compound & space group & theory & remark & result \\
\hline
Bi2 C4 Cs1 Se1 & P2/m & r²SCAN & - & magnetic moment 0.00 μB per formula unit \\
Au1 Nb1 Ni4 & F$\bar{4}$3m & r²SCAN & - & net moment per formula unit 0.00 μB \\
Ge1 N16 Ti7 Zn8 & P1 & r2SCANh & - & magnetic moment 0.00 μB per formula unit \\
H2 O5 V2 & C2/m & r²SCAN & - & total spin moment per formula unit 2.00 μB \\
Ni5 Pt6 & P1 & r²SCAN & - & magnetic moment 6.63 μB/formula unit \\
KHf2Ta7C9 & P4/mmm & r²SCAN & the magnetic order is undecided & total spin moment 0.68 μB per formula unit \\
Au1 Ga1 Zr1 & F$\bar{4}$3m & r²SCAN & - & magnetic moment per formula unit 0.00 μB \\
CaFe2O4-type BaEr$_2$O$_4$ & - & HSE & 4f moments left out & magnetic moment 0.00 μB/formula unit \\
Hf1 O6 Ru1 Sr2 & P4/mmm & HSEsol & doubtful: the run may have ended in a false, metastable or unconverged electronic or spin state; another spin order may be lower & total spin moment per formula unit 1.02 μB \\
F2 Mn1 O1 & Cc & r²SCAN & - & net moment per formula unit 0.00 μB \\
Nb1 Se1 & P4/nmm & r2SCAN+rVV10 & - & net magnetisation per formula unit 0.00 Bohr magnetons \\
Cu1 F6 K1 Mn1 & I$\bar{4}$m2 & r²SCAN & - & magnetic moment per formula unit 3.00 μB \\
F13 H8 K3 Mg7 Na1 Rb3 & Pmm2 & r²SCAN & - & total magnetic moment per formula unit 0.00 μB \\
Ag1 Sc1 Te2 & I$\bar{4}$2d & HSE & - & net magnetisation per formula unit 0.00 Bohr magnetons \\
Co1 Fe3 Ni8 & Pmmm & GGA-PBE & another spin order may be lower & magnetic moment 14.56 μB/formula unit \\
inverse Heusler Fe$_2$CoSi & - & RPBE & - & net magnetisation per formula unit 5.01 Bohr magnetons \\
Co3 Fe5 Ni2 & P4/mmm & r²SCAN & - & magnetic moment 22.08 μB per formula unit \\
La1 Pd5 Si2 Y1 & P4/mmm & r²SCAN & - & net magnetic moment 0.00 μB/formula unit \\
Mg3 Se4 Zn1 & Pm$\bar{3}$m & HSEsol & - & net magnetic moment 0.00 μB per formula unit \\
Mn1 Pd5 & Cmmm & mBEEF & - & magnetic moment 5.75 μB/formula unit \\
Al2 Co4 Ta1 Ti1 & P4/mmm & OFR2 & - & net moment 3.00 μB/formula unit \\
Bi1 Cl6 Sb1 & P3 & HSE06+D3 & - & total spin moment per formula unit 0.00 μB \\
ilmenite-type CdTiO$_3$ & - & r²SCAN & - & net moment per formula unit 0.00 μB \\
Hf4 La1 Mo2 & P4/nmm & r²SCAN & the magnetic order is undecided & magnetic moment 0.70 μB per formula unit \\
BiOF & P4mm & GGA-PBE & - & magnetic moment per formula unit 0.00 μB \\
Ba1 Mg7 Pt1 Sr1 & P4mm & r²SCAN & - & magnetic moment 0.00 μB/formula unit \\
I2 Sr1 & Fm$\bar{3}$m & r²SCAN & - & magnetic moment 0.00 μB per formula unit \\
Fe1 Pd4 Ta1 & Cmmm & v2-sregTM & - & net moment 0.00 μB/formula unit \\
Fe2 Si2 Zr1 & Pbcm & r²SCAN & - & net moment per formula unit 0.00 μB \\
B1 Fe2 & I4/mcm & LAK & - & magnetic moment 4.69 μB per formula unit \\
K1 O4 Rb6 & P6$_3$mc & r2SCAN+rVV10 & - & total moment μ$_{tot}$ 1.00 μB per formula unit \\
zeta phase FeZn$_{13}$ & - & r²SCAN & - & total magnetic moment 1.48 μB/formula unit \\